Simulation summary

orthorhombic Ca3SiO (100) grown on cubic BeS (110) / r²SCAN+rVV10 / work per unit area to separate the interface into two free surfaces 0.559 J/m² / shortest nearest-neighbour distance across the interface 2.78 Å / interface dipole potential step ΔV -1.44 eV
hexagonal Pr (0001) grown on tetragonal CaWO4 (112) / r²SCAN+rVV10 (remark: this method failed a lab check: work of separation) / work per unit area to separate the interface into two free surfaces 1.64 J/m²
tetragonal ZnSnP2 (110) grown on tetragonal AlInP2 (100) [zincblende (110)] / r²SCAN+rVV10 / reversible work per unit area to separate the interface into two free surfaces 2.04 J/m² / smallest atom-to-atom distance between the two slabs 2.36 Å / interfacial dipole shift 0.00 eV
hexagonal MoTe2 (0001) grown on rhombohedral IrF3 (0001) / r²SCAN+rVV10 / work per unit area to separate the interface into two free surfaces 0.960 J/m² / shortest nearest-neighbour distance across the interface 2.52 Å / interface dipole potential step ΔV -2.36 eV